| formula | symmetry | functional | unscreened free-carrier plasma energy ħω_p [eV] | minimum unscreened plasma energy over polarizations [eV] | solar absorptance α_s (opaque) [%] | luminous transmittance T_lum for a 10 nm thin film [%] | hyperbolic bandwidth [eV] | mean ε2 over 800–2500 nm (interband only, no Drude term) |
|---|---|---|---|---|---|---|---|---|
| Cr1 Pt6 W1 | P4/mmm | r2SCAN | 3.51 | 2.56 | 35 | 13 | 0.00 | 62 |